Calculated properties

compound & symmetry & theory & result \\
\hline
Sr2HgBi2 & Cmc21 & r2SCAN+rVV10 & energy above hull 11 meV/atom; cohesive energy 2.78 eV/atom; states at Fermi level 0.004 per eV per atom; unenhanced Sommerfeld coefficient 0.045 mJ/(mol K²); density 7.63 g/cm³; formation energy with spin-orbit coupling -0.844 eV/atom \\
La2CoGa6 & Fm-3m, #225 & r2SCAN & energy above hull 69 meV/atom; cohesive energy 3.85 eV/atom; states at Fermi level 0.34 per eV per atom; unenhanced Sommerfeld coefficient 7.20 mJ/(mol K²); density 7.15 g/cm³ \\